Simulation summary

PBEsol predicts that tetragonal TiHfO$_4$ (I4$_1$/a, no. 88) has a volume of the unit cell of 250.3 Å³ and a number of atoms in the cell of 24.
r2SCAN+rVV10 predicts that hexagonal BaAuBi (P$\bar{6}$m2, no. 187) has a unit cell volume of 97.71 Å³ and a number of formula units Z of 1.
r2SCAN gives hexagonal NaB$_3$C$_2$N$_2$ (P$\bar{6}$, no. 174) a cell volume of 362.2 Å³, a number of atoms in the cell of 32 and a volume per atom of 11.32 Å³.
r2SCAN gives NaVO2F2 (P21) a cell volume V of 151.8 Å³, a number of atoms in the cell of 12 and a volume per atom of 12.65 Å³.
r2SCAN gives tetragonal Ba$_2$PtH$_4$ (I4/mmm, no. 139) a volume of the unit cell of 244.4 Å³, a number of formula units Z of 2 and a volume per atom of 17.46 Å³.
r2SCAN+rVV10 predicts that monoclinic K$_2$Ag$_3$Br$_8$ (C2/m, no. 12) has a unit cell volume of 830.2 Å³ and a number of atoms in the cell of 26.
r2SCAN+D3(BJ) predicts that monoclinic copper aluminium ditelluride (Pm, no. 6) has a volume of the unit cell of 104.5 Å³, a number of formula units Z of 1 and a volume per atom of 26.11 Å³.
PBEsol predicts that Pb2Sn2MgS5 (R3m) has a unit cell volume (hexagonal axes, 30 atoms) of 699.3 Å³.
r2SCAN gives hexagonal MgRh (P$\bar{6}$m2, no. 187) a volume of the conventional unit cell of 30.24 Å³ and a number of formula units Z of 1.
r2SCAN+D3(BJ)-ATM gives CrB-type yttrium monosilicide (Cmcm, no. 63) a cell volume (Z = 4) of 171.8 Å³ and a volume per atom of 21.48 Å³.
HSE06 gives Sr4Si3O10 (I4/mmm) a conventional cell volume of 362.3 Å³ and a number of formula units Z of 2.
SevenNet-l3i5 (machine-learned potential) gives monoclinic Y$_3$Se (C2/m, no. 12) a unit cell volume of 229.7 Å³ and a number of formula units Z of 2.
PBEsol predicts that orthorhombic ScB$_2$C (Pmma, no. 51) has a cell volume (8 atoms) of 75.99 Å³.
LDA gives tetragonal MgSn$_2$O$_3$ (P4/nmm, no. 129) a conventional cell volume (Z = 2) of 200.9 Å³ and a volume per atom of 16.74 Å³.
MACE-MPA-0 (machine-learned potential) predicts that cubic cobalt mononitride (F$\bar{4}$3m, no. 216) has a conventional cell volume (8 atoms) of 76.36 Å³.
r2SCAN+rVV10 gives Li2MgSiSe4 (P-42c) a unit cell volume of 374.4 Å³, a number of formula units Z of 2 and a volume per atom of 23.40 Å³.